First-principles data

We ran PET-OMat-S (machine-learned potential) on VSiCSn [P3m1] and found that its cell volume V is 71.34 Å³, its number of atoms in the cell is 4 and its volume per atom is 17.84 Å³.